Task: estimate the r2SCAN+rVV10 result for Tl2CsTeSe in P21/m.
Answer: energy above hull 49 meV/atom, cohesive energy 2.79 eV/atom, states at Fermi level 0.15 per eV per atom, unenhanced Sommerfeld coefficient 1.80 mJ/(mol K²), density 6.52 g/cm³ and formation energy with spin-orbit coupling -0.626 eV/atom

Task: estimate the r2SCAN+rVV10 result for Pu2PdKSe4 in Cmcm.
Answer: energy above hull 39 meV/atom, cohesive energy 4.48 eV/atom, states at Fermi level 0.52 per eV per atom, unenhanced Sommerfeld coefficient 9.84 mJ/(mol K²), density 7.47 g/cm³ and formation energy with spin-orbit coupling -1.520 eV/atom

Task: estimate the DFT-r2SCAN result for In3PtLa3Ge2 in P-62m.
Answer: energy above hull 0.0 meV/atom, cohesive energy 4.50 eV/atom, states at Fermi level 0.46 per eV per atom, unenhanced Sommerfeld coefficient 9.72 mJ/(mol K²), density 8.15 g/cm³ and formation energy with spin-orbit coupling -0.893 eV/atom

Task: estimate the DFT-r2SCAN result for TiMnNa2Se4 in P2/m.
Answer: energy above hull 5 meV/atom, cohesive energy 3.76 eV/atom, states at Fermi level 0.17 per eV per atom, unenhanced Sommerfeld coefficient 3.20 mJ/(mol K²) and density 4.46 g/cm³

Task: estimate the DFT-r2SCAN result for InCuTiZr in P4mm.
Answer: energy above hull 96 meV/atom, cohesive energy 4.37 eV/atom, states at Fermi level 0.47 per eV per atom, unenhanced Sommerfeld coefficient 4.44 mJ/(mol K²) and density 7.24 g/cm³

Q: What does DFT-r2SCAN give for Cu4Ca3Si4 in Immm?
A: The energy above hull is 6 meV/atom, the cohesive energy is 4.12 eV/atom, the states at Fermi level is 0.38 per eV per atom, the unenhanced Sommerfeld coefficient is 10.0 mJ/(mol K²) and the density is 4.06 g/cm³.

Q: What does r2SCAN+U give for Mn7TiP12O48 in P1?
A: The energy above hull is 85 meV/atom, the states at Fermi level is 0.27 per eV per atom, the unenhanced Sommerfeld coefficient is 42.2 mJ/(mol K²) and the density is 3.33 g/cm³.

Q: What does DFT-r2SCAN give for Pt5PdAs in P4/mmm?
A: The energy above hull is 53 meV/atom, the cohesive energy is 5.16 eV/atom, the states at Fermi level is 0.76 per eV per atom, the unenhanced Sommerfeld coefficient is 12.53 mJ/(mol K²), the density is 17.24 g/cm³ and the formation energy with spin-orbit coupling is -0.089 eV/atom.

Q: What does DFT-r2SCAN give for In2Ti5Mg in Amm2?
A: The energy above hull is 25 meV/atom, the cohesive energy is 3.90 eV/atom, the states at Fermi level is 0.47 per eV per atom, the unenhanced Sommerfeld coefficient is 8.96 mJ/(mol K²) and the density is 5.40 g/cm³.

Task: estimate the DFT-r2SCAN result for Bi2RhS4 in C2/m.
Answer: energy above hull 105 meV/atom, cohesive energy 3.50 eV/atom, states at Fermi level 0.18 per eV per atom, unenhanced Sommerfeld coefficient 2.94 mJ/(mol K²), density 6.82 g/cm³ and formation energy with spin-orbit coupling -0.317 eV/atom

Q: What does DFT-r2SCAN give for Pd3SrBaP3 in Immm?
A: The energy above hull is 20 meV/atom, the cohesive energy is 4.27 eV/atom, the states at Fermi level is 0.29 per eV per atom, the unenhanced Sommerfeld coefficient is 5.44 mJ/(mol K²) and the density is 6.63 g/cm³.

Q: What does DFT-r2SCAN give for Al3Rh4Ti in P4/mmm?
A: The energy above hull is 11 meV/atom, the cohesive energy is 5.76 eV/atom, the states at Fermi level is 0.51 per eV per atom, the unenhanced Sommerfeld coefficient is 9.60 mJ/(mol K²) and the density is 8.24 g/cm³.

Task: estimate the r2SCAN+rVV10 result for MoTa2Te2S4 in P3m1.
Answer: energy above hull 51 meV/atom, cohesive energy 5.32 eV/atom, states at Fermi level 0.58 per eV per atom, unenhanced Sommerfeld coefficient 12.24 mJ/(mol K²), density 7.05 g/cm³ and formation energy with spin-orbit coupling -0.874 eV/atom

Q: What does DFT-r2SCAN give for Ru2MgSc3 in P4/mmm?
A: The energy above hull is 0.0 meV/atom, the cohesive energy is 4.89 eV/atom, the states at Fermi level is 0.60 per eV per atom, the unenhanced Sommerfeld coefficient is 8.52 mJ/(mol K²) and the density is 5.29 g/cm³.

Q: What does DFT-r2SCAN give for SrRhCd2 in Cmcm?
A: The energy above hull is 23 meV/atom, the cohesive energy is 2.70 eV/atom, the states at Fermi level is 0.47 per eV per atom, the unenhanced Sommerfeld coefficient is 4.40 mJ/(mol K²) and the density is 7.29 g/cm³.

Q: What does DFT-r2SCAN give for Ti5Ta2Al2 in C2/m?
A: The energy above hull is 83 meV/atom, the cohesive energy is 5.34 eV/atom, the states at Fermi level is 0.75 per eV per atom, the unenhanced Sommerfeld coefficient is 16.02 mJ/(mol K²), the density is 7.10 g/cm³ and the formation energy with spin-orbit coupling is -0.177 eV/atom.

Task: estimate the DFT-r2SCAN result for SrAu2Si2 in I4/mmm.
Answer: energy above hull 7 meV/atom, cohesive energy 4.12 eV/atom, states at Fermi level 0.30 per eV per atom, unenhanced Sommerfeld coefficient 3.50 mJ/(mol K²), density 9.00 g/cm³ and formation energy with spin-orbit coupling -0.538 eV/atom

Q: What does DFT-r2SCAN give for Ga3RuZr3 in C2/m?
A: The energy above hull is 73 meV/atom, the cohesive energy is 5.20 eV/atom, the states at Fermi level is 0.65 per eV per atom, the unenhanced Sommerfeld coefficient is 10.64 mJ/(mol K²) and the density is 7.52 g/cm³.

Task: estimate the DFT-r2SCAN result for Sr3Pd2Al3 in Pnma.
Answer: energy above hull 95 meV/atom, cohesive energy 3.54 eV/atom, states at Fermi level 0.67 per eV per atom, unenhanced Sommerfeld coefficient 12.64 mJ/(mol K²) and density 4.51 g/cm³

Q: What does DFT-r2SCAN give for Ga3Zn3Ti2 in Pmmm?
A: The energy above hull is 0.0 meV/atom, the cohesive energy is 3.19 eV/atom, the states at Fermi level is 0.29 per eV per atom, the unenhanced Sommerfeld coefficient is 5.44 mJ/(mol K²) and the density is 7.06 g/cm³.

Q: What does DFT-r2SCAN give for ScZrCu in I4mm?
A: The energy above hull is 84 meV/atom, the cohesive energy is 4.63 eV/atom, the states at Fermi level is 1.05 per eV per atom, the unenhanced Sommerfeld coefficient is 7.44 mJ/(mol K²) and the density is 5.72 g/cm³.

Task: estimate the DFT-r2SCAN result for NiTmP in P63/mmc.
Answer: energy above hull 0.0 meV/atom, states at Fermi level 0.40 per eV per atom, unenhanced Sommerfeld coefficient 2.85 mJ/(mol K²) and density 8.88 g/cm³

Q: What does DFT-r2SCAN give for NbZn5 in Cmmm?
A: The energy above hull is 39 meV/atom, the cohesive energy is 2.40 eV/atom, the states at Fermi level is 0.27 per eV per atom, the unenhanced Sommerfeld coefficient is 3.78 mJ/(mol K²) and the density is 7.92 g/cm³.

Task: estimate the DFT-r2SCAN result for Ga6MnY in P4/mmm.
Answer: energy above hull 57 meV/atom, cohesive energy 3.37 eV/atom, states at Fermi level 0.21 per eV per atom, unenhanced Sommerfeld coefficient 4.00 mJ/(mol K²) and density 6.46 g/cm³

Task: estimate the DFT-r2SCAN result for Al4Pt2Y in Pnma.
Answer: energy above hull 28 meV/atom, cohesive energy 5.30 eV/atom, states at Fermi level 0.37 per eV per atom, unenhanced Sommerfeld coefficient 6.16 mJ/(mol K²), density 8.04 g/cm³ and formation energy with spin-orbit coupling -1.034 eV/atom

Q: What does DFT-r2SCAN give for Pd9Ti2Hf in P4/mmm?
A: The energy above hull is 12 meV/atom, the cohesive energy is 5.11 eV/atom, the states at Fermi level is 0.28 per eV per atom, the unenhanced Sommerfeld coefficient is 7.9 mJ/(mol K²), the density is 11.29 g/cm³ and the formation energy with spin-orbit coupling is -0.719 eV/atom.

Q: What does DFT-r2SCAN give for MgSi in P21/m?
A: The energy above hull is 133 meV/atom, the cohesive energy is 3.21 eV/atom, the states at Fermi level is 0.19 per eV per atom, the unenhanced Sommerfeld coefficient is 0.92 mJ/(mol K²) and the density is 2.28 g/cm³.

Q: What does r2SCAN+rVV10 give for Ac4N3 in R-3m?
A: The energy above hull is 0.0 meV/atom, the cohesive energy is 5.41 eV/atom, the states at Fermi level is 0.39 per eV per atom, the unenhanced Sommerfeld coefficient is 6.44 mJ/(mol K²), the density is 9.16 g/cm³ and the formation energy with spin-orbit coupling is -1.168 eV/atom.

Q: What does DFT-r2SCAN give for PdNa3O4 in P2/c?
A: The energy above hull is 73 meV/atom, the cohesive energy is 3.50 eV/atom, the states at Fermi level is 0.53 per eV per atom, the unenhanced Sommerfeld coefficient is 9.92 mJ/(mol K²) and the density is 4.31 g/cm³.

Q: What does DFT-r2SCAN give for Ga2Rh3Mo in P4/mmm?
A: The energy above hull is 16 meV/atom, the cohesive energy is 5.14 eV/atom, the states at Fermi level is 0.48 per eV per atom, the unenhanced Sommerfeld coefficient is 6.78 mJ/(mol K²) and the density is 10.89 g/cm³.

Task: estimate the DFT-r2SCAN result for Ag4Mg2Ce in I4/mmm.
Answer: energy above hull 0.0 meV/atom, cohesive energy 2.93 eV/atom, states at Fermi level 0.57 per eV per atom, unenhanced Sommerfeld coefficient 9.38 mJ/(mol K²) and density 7.16 g/cm³

Q: What does DFT-r2SCAN give for Ga3In3Sc2 in Pmmm?
A: The energy above hull is 39 meV/atom, the cohesive energy is 3.39 eV/atom, the states at Fermi level is 0.42 per eV per atom, the unenhanced Sommerfeld coefficient is 7.92 mJ/(mol K²) and the density is 6.72 g/cm³.